Q: What does r2SCAN+rVV10 give for P-3m1 La2O3(0001) on P63/m Si3N4(0001)?
A: The separation work is 3.20 J/m2, the minimum interfacial distance is 1.68 Å and the dipole-induced potential shift at the interface is -2.21 eV.

Task: estimate the r2SCAN+rVV10 result for Fm-3m Rh(111) on P-3m1 CaZn2P2(0001) (remark: this method failed a lab check: work of separation).
Answer: separation work 2.39 J/m2

Task: estimate the r2SCAN+rVV10 result for the TaB(010) (Cmcm)/LaNi2(100) (Fd-3m) interface.
Answer: separation work 4.40 J/m2, minimum interfacial distance 2.10 Å and contact potential Vc 1.24 eV

Task: estimate the r2SCAN+rVV10 result for the Fe(110) (Im-3m)/Rb2Se(110) (Fm-3m) interface (remark: this method failed a lab check: work of separation).
Answer: separation work 1.09 J/m2

Task: estimate the r2SCAN+rVV10 result for the MoSi2(001) (I4/mmm)/TaN(100) (Fm-3m) interface.
Answer: separation work 3.29 J/m2, minimum interfacial distance 1.80 Å and contact potential Vc 1.50 eV

Task: estimate the r2SCAN+rVV10 result for the Se(10-10) (P3_121)/MgO(100) (Fm-3m) interface.
Answer: separation work 0.32 J/m2, minimum interfacial distance 3.00 Å and dipole-induced potential shift at the interface 0.36 eV

Task: estimate the r2SCAN+rVV10 result for the CuZn(110)–PtSi(011) (MnP structure) interface.
Answer: ideal work of separation (W_sep) 2.28 J/m2, metal–substrate work of adhesion Wa (not exceeding 2σ_metal) 2.28 J/m2, contact angle θ 66 deg and metal–substrate distance 1.83 Å

Task: estimate the r2SCAN+rVV10 result for the Pt2Si(112) (I4/mmm)/YB2(10-11) (P6/mmm) interface, fit 3.
Answer: separation work 2.92 J/m2, minimum interfacial distance 2.23 Å and contact potential Vc 2.04 eV

Q: What does r2SCAN+rVV10 give for the Al(111) (Fm-3m)/NiTiO3(0001) (R-3) interface (remark: this method failed a lab check: work of separation)?
A: The separation work is 3.69 J/m2.

Task: estimate the r2SCAN+rVV10 result for the C(0001) (P6_3/mmc)/Ba2PbO4(101) (I4/mmm) interface, fit 2 (remark: this method failed a lab check: work of separation).
Answer: separation work 0.316 J/m2

Task: estimate the r2SCAN+rVV10 result for the Na4OI2(001) (I4/mmm)/AgScSe2(10-10) (P-3m1) interface.
Answer: separation work 0.195 J/m2, minimum interfacial distance 3.46 Å and dipole-induced potential shift at the interface -0.353 eV

Q: What does r2SCAN+rVV10 give for the CoSn(0001) (P6/mmm)/Ti3SiC2(0001) (P6_3/mmc) interface?
A: The separation work is 4.81 J/m2, the minimum interfacial distance is 2.21 Å and the contact potential Vc is -0.25 eV.

Task: estimate the r2SCAN+rVV10 result for Pd(111) on In2O3(110) (bixbyite structure) (remark: this method failed a lab check: a work of adhesion's change between two substrates).
Answer: ideal work of separation (W_sep) 1.77 J/m2, metal–substrate work of adhesion Wa (not exceeding 2σ_metal) 1.77 J/m2 and contact angle θ 93.5 deg

Task: estimate the r2SCAN+rVV10 result for the Co2Si(101) (Pnma)/ZnS(110) (F-43m) interface (remark: this method failed a lab check: work of separation).
Answer: separation work 1.57 J/m2

Task: estimate the r2SCAN+rVV10 result for the CdO(100) (Fm-3m)/BaGeF6(01-12) (R-3m) interface.
Answer: separation work 0.461 J/m2, minimum interfacial distance 2.22 Å and dipole-induced potential shift at the interface -0.506 eV

Task: estimate the r2SCAN+rVV10 result for F-43m AlP(111)A on P21 Te2O5(100), fit 2.
Answer: separation work 3.16 J/m2, minimum interfacial distance 1.52 Å and dipole-induced potential shift at the interface -1.67 eV